Formula  Space group  Case  Functional  Remark  Valence band maximum below the vacuum level [eV]
SrO2  Cmcm  (100) surface, 7.7 Å film  HSE06 hybrid DFT  -  5.1
Ge3C  R-3m  (11-20) surface, 3.6 Å film  HSE06 hybrid DFT  -  4.7
CdZn4Te4Se  Imm2  (152) surface, ending in Zn4Te4 over CdSe, from the bulk band edges  HSE06 hybrid DFT  -  5.7
In4AlP2Sb3  C2  (100) surface, 4.9 Å film  HSE12s+SOC  doubtful: the k-mesh, or the interpolation on it, may be too coarse  4.6
AgCuHgSiS₄  I-4, #82  (112)-oriented surface, terminated by S over AgCuHgSi, from the bulk band edges  HSE06 hybrid DFT  -  7.2
rock-salt SrSe  Fm-3m  (100) surface, ending in SrSe over SrSe, from the bulk band edges  HSE06 hybrid DFT  -  5.1
strontium bismuth vanadium oxide (SrBiVO₅)  P-1, #2  (10-2)-oriented surface  r2SCAN meta-GGA  -  6.7
NiGeO₃  Pmma, #51  (201)-oriented surface, terminated by O over O and O, from the bulk band edges  HSE06 hybrid DFT  -  7.7
MgInAlF6  P312  (0001) surface, ending in half a plane of In over 3 F, from the bulk band edges  HSE06 hybrid DFT  -  6.6
SrMnO(BO₃)  Pnma, #62  (100)-oriented surface, terminated by O over B, from the bulk band edges  r²SCAN+U  -  5.7
YVO₂(SeO₃)₂  Aem2, #39  (110)-oriented surface, terminated by O over O and O, from the bulk band edges  r2SCAN meta-GGA  -  7.5
Mo₂STe₃  Pmn2₁, #31  ultrathin sheet, 1 layer thick  mTASK  doubtful  4.5
cadmium beryllium telluride (Cd₃BeTe₄)  I-42m, #121  (102)-oriented surface, terminated by Te over Cd₃BeTe₂, from the bulk band edges  HSE06 hybrid DFT  -  5.7
Ag₂Ga₂Te₃S  C2, #5  (11-1)-oriented surface, terminated by Ag over Te, from the bulk band edges  r²SCAN+rVV10  -  5.3
Ba4Zr3TiO12  P4/mmm  (101) surface, ending in half a plane of BaO over ZrO2, BaO and ZrO2, from the bulk band edges  r2SCAN meta-GGA  -  4.6
Li5Ag3Sn4O12  C2/m  (001) surface  r²SCAN+rVV10  -  4.3
indium aluminum arsenide (In₂Al₃As₅)  Cm, #8  (010)-oriented surface, 4.1 Å slab  HISS  -  6.1
BaCu3O4  Cmmm  (111) surface, ending in O over Cu, from the bulk band edges  HSE06 hybrid DFT  -  5.0
RbSc(CO3)2  C2/c  (10-1) surface  r2SCAN meta-GGA  -  6.6
Cu2Mg7O9  P-1  (12-2) surface, ending in Cu2Mg7O9 over Cu2Mg7O9, from the bulk band edges  r2SCAN meta-GGA  -  4.0
Ca₂BN₂H  Pnma, #62  (210)-oriented surface  r2SCAN meta-GGA  -  4.5
barium hafnium oxide (BaHf₂O₅)  C2/m, #12  (100)-oriented surface, terminated by O over BaO, from the bulk band edges  HSE06 hybrid DFT  -  7.4
Ga₂GeO₄  Ama2, #40  (100)-oriented surface, terminated by a half layer of GeO over O, from the bulk band edges  HSE06 hybrid DFT  -  7.5
MnF3  C2/c  (100) surface, ending in half a plane of F over F and Mn, from the bulk band edges  HSE06 hybrid DFT  -  9.1